tetragonal Cu2MoPt3 (space group No. 123) by EAM (force field) → unit cell volume 82.89 Å³, number of formula units Z 1, volume per atom 13.82 Å³
K2Gd3YCl8 (space group P-1) by r²SCAN → unit cell volume (28 atoms) 752.6 Å³
Heusler FeRu2Sn by r²SCAN → conventional cell volume 236.5 Å³, number of formula units Z 4
orthorhombic GeSi (space group No. 44) by MACE-MPA-0 (machine-learned potential) → cell volume V (12 atoms) 260.6 Å³
tetragonal AsIrLaO (space group No. 129) by LDA → conventional cell volume 138.2 Å³, number of formula units Z 2
ilmenite NaBiO3 (space group R-3) by r2SCAN+D4 → conventional cell volume (hexagonal axes, Z = 6) 424.2 Å³, volume per atom 14.14 Å³
RbTl2PuF6 (space group P21/c) by r²SCAN → unit cell volume 433.0 Å³, number of atoms in the cell 20
KAgNi2F6 (space group Fm-3m) by r2SCAN+U → volume of the conventional unit cell 502.8 Å³, number of atoms in the cell 40
orthorhombic AlGaSrTe4 (space group No. 23) by r2SCAN+D3(BJ) → unit cell volume (14 atoms) 458.3 Å³
tetragonal As3La2Ni4P (space group No. 115) by r²SCAN → volume of the unit cell (10 atoms) 166.5 Å³, volume per atom 16.65 Å³
cubic KN2Sb (space group No. 227) by WC → volume of the unit cell 698.4 Å³, number of atoms in the cell 32, volume per atom 21.83 Å³
orthorhombic Ba2CoO3 (space group No. 71) by r²SCAN → cell volume V (12 atoms) 201.8 Å³
tetragonal Co3MnNi2Pt2 (space group No. 115) by HSE06 → cell volume 103.8 Å³, number of atoms in the cell 8
orthorhombic CoNiSi (space group No. 62) by PBEsol → cell volume (12 atoms) 125.3 Å³
cubic K3S4Ta (space group No. 217) by PBE → cell volume 485.9 Å³, number of formula units Z 2, volume per atom 30.37 Å³
cubic PbSnV6 (space group No. 200) by SevenNet-0 (machine-learned potential) → unit cell volume (8 atoms) 124.3 Å³
monoclinic CoO5RuSr (space group No. 15) by r²SCAN → conventional cell volume 410.2 Å³, number of formula units Z 4
monoclinic Br4Nb (space group No. 12) by r2SCAN+D3(BJ)-ATM → cell volume V (20 atoms) 586.5 Å³
orthorhombic BC2La3O (space group No. 63) by r²SCAN → unit cell volume (28 atoms) 483.3 Å³, volume per atom 17.26 Å³
monoclinic AlAuCu (space group No. 12) by r²SCAN → cell volume 187.1 Å³, number of formula units Z 4
rock-salt SnS (space group Fm-3m) by PBEsol → unit cell volume 188.7 Å³, number of formula units Z 4, volume per atom 23.58 Å³
rhombohedral AuBa2N (space group No. 166) by r²SCAN → unit cell volume (hexagonal axes) 338.4 Å³, number of atoms in the cell 12
rhombohedral Bi3SbTe6 (space group No. 166) by r2SCAN+D4 → cell volume (hexagonal axes, Z = 6) 2092 Å³
monoclinic Bi3Sb3Te8 (space group No. 12) by PBEsol → unit cell volume (Z = 2) 938.3 Å³
Li2GeF6 (space group P-31m) by r2SCAN+D4 → cell volume (9 atoms) 85.77 Å³
orthorhombic Ag2Ta (space group No. 71) by PET-OMat-S (machine-learned potential) → unit cell volume 104.7 Å³, number of atoms in the cell 6
trigonal AgLaO8Se2 (space group No. 164) by HSE06 → unit cell volume 201.9 Å³, number of atoms in the cell 12, volume per atom 16.83 Å³
orthorhombic Pb4S3Se (space group No. 47) by SevenNet-l3i5 (machine-learned potential) → unit cell volume 222.8 Å³, number of formula units Z 1
monoclinic Nb2O12Y5 (space group No. 12) by r²SCAN → volume of the conventional unit cell 509.5 Å³, number of formula units Z 2
orthorhombic Ag2AuPt (space group No. 25) by PBEsol → volume of the unit cell (Z = 1) 64.83 Å³
tetragonal Cd2OS (space group No. 122) by HSE06 → unit cell volume 327.8 Å³, number of atoms in the cell 16, volume per atom 20.49 Å³
monoclinic CrSi4Ti (space group No. 3) by r²SCAN → unit cell volume 230.9 Å³, number of formula units Z 3